With r²SCAN+rVV10, we obtain for amorphous B68Na17P15 oxide (remark: a learned potential made the glass) a Cahill-Pohl minimum thermal conductivity at 300 K of 0.99 W/(m K), a Cahill-Pohl minimum thermal conductivity at high temperature of 1.1 W/(m K), a longitudinal speed of sound of 4.93 km/s and a transverse speed of sound of 2.75 km/s. Calculations on ordered Hf<sub>0.5</sub>Ti<sub>0.5</sub>Al (P4/mmm) with DFT (PBEsol) yield a bulk modulus of 118 GPa. Calculations on SrEr<sub>2</sub>S<sub>4</sub> (Pnma) with r²SCAN shifted to the HSE06 gap (remark: 4f levels left out) yield a calculated onset above band gap of 0.81 eV, an onset of direct absorption at 10 per μm of 4.10 eV, a direct absorption at 589 nm of 0.00 per μm and an efficiency of an ideal solar cell 0.5 μm thick by direct absorption of 1.7 %. Calculations on C<sub>7</sub>Si (R3m) with DFT (PBEsol) yield a lowest optical phonon at the zone centre (negative if imaginary) of 249.0 cm⁻¹. With r2SCAN meta-GGA, we obtain for Co<sub>2</sub>ZnGa<sub>2</sub> (P4/mbm) a unscreened plasma energy of free electrons of 3.74 eV, a least unscreened plasma energy over polarisations of 3.51 eV, a lowest plasmon of 15.36 eV, a sunlight absorbed by an opaque piece of 50 %, a daylight through a 10 nm film of 22 % and a width of hyperbolic range of 0.00 eV. Calculations on amorphous B2O3 on monolayer WS2 with r²SCAN with hybrid band edges (remark: a learned potential made the glass; this method failed its lab check) yield a hole barrier of 4.646 eV. With r²SCAN with the coupling to phonons, we obtain for MoGe (P2<sub>1</sub>3) (spin-orbit: if heavy) a Sommerfeld coefficient γ in r2SCAN, with any correction for spin-orbit coupling of 6.29 mJ/(mol K²). Calculations on Rb<sub>4</sub>MnBr<sub>6</sub> (R-3c) with r²SCAN+U+rVV10 yield an energy above hull of 0.0 meV/atom and a density of 3.78 g/cm³.